Computed values

With r²SCAN-L, we obtain for Ge2Si5Sn (P-42m, No. 111) a unit cell volume (8 atoms) of 178.9 Å³.
Calculations on Sr2H3Br (P-3m1) with optPBE-vdW yield a conventional cell volume of 110.4 Å³, a number of atoms in the cell of 6 and a volume per atom of 18.41 Å³.
With EAM (force field), we obtain for AuCu5Pt2 (I4/mmm, No. 139) a cell volume V (16 atoms) of 203.8 Å³.
Calculations on Co2Ga2Ge (P-3m1) with MACE-MPA-0 (machine-learned potential) yield a unit cell volume (Z = 1) of 68.66 Å³.